With HSE12, we obtain for MoAl [Cmcm] a theoretical band gap of 0.00 eV.
Calculations on CrCo3 [P-6m2] with r²SCAN yield a volume of 10.8 Å³/atom.
Calculations on Nb2RhTe4 [C2/m] with r²SCAN yield an interband ε2 (3 eV) of 15 and an interband ε2 (5 eV) of 9.7.
With r²SCAN, we obtain for KVO2(SO4) [P212121] (at 300 K) a lattice thermal conductivity within one 100 nm grain (b) of 0.76 W/(m K) and a lattice thermal conductivity within one 100 nm grain (c) of 0.79 W/(m K).
With r2SCAN shifted to the HSE06 gap, we obtain for CaAgScS3 [P21/m] a theoretical onset above band gap of 0.96 eV, an onset of direct absorption at 10 per μm of 3.20 eV, a direct absorption at 589 nm of 0.51 per μm and an efficiency of an ideal solar cell 0.5 μm thick by direct absorption of 13.1 %.
With r2SCAN+rVV10, we obtain for Y4Bi2PTe [P2/m] a colour CIELAB (L*) of 65, a colour CIELAB (a*) of 3, a colour CIELAB (b*) of -5 and a colour CIELAB (C*) of 6.
Calculations on Sr2TiO4 [P21/c] with r²SCAN yield a highest phonon frequency of 859 cm-1, a highest longitudinal phonon frequency at gamma of 859 cm-1, a mean phonon frequency of 312 cm-1, a Debye temperature of the mean phonon frequency of 598 K, a widest phonon gap of 249 cm-1 and a zero point energy of 58.0 meV/atom.
Calculations on the (110) surface of Ti2Co6B [Fm-3m] (ending in 2 Co over Ti2Co2B) with r²SCAN yield a surface energy of 2.97 J/m2.
Calculations on SrBi3Ru4O14 [C2] with r²SCAN yield a field gradient Vzz (Sr) of -11.0 ×10²¹ V/m², a field gradient's asymmetry (Sr) of 0.25, a quadrupole coupling size (Sr) of 81.3 MHz and a highest NQR line (Sr) of 13.5 MHz.
Calculations on Mg4NF5 [C2/m] with r²SCAN yield an electronic permittivity of 2.36, an ionic permittivity of 9.32, a refractive index of 1.54, a birefringence of 0.049, a reflectance below the gap of 0.045 and an electronic polarisability of 8.37 Å³ per formula unit.
Calculations on CrFeCoPb [F-43m] with r²SCAN (remark: without LO-TO splitting) yield a highest zone-center phonon frequency of 221 cm-1.
With r²SCAN, we obtain for Al4TiO8 [C2/m] (T = 600 K) a lattice thermal conductivity within one 100 nm grain (a) of 4.3 W/(m K), a lattice thermal conductivity within one 100 nm grain (b) of 12 W/(m K) and a lattice thermal conductivity within one 100 nm grain (c) of 5.1 W/(m K).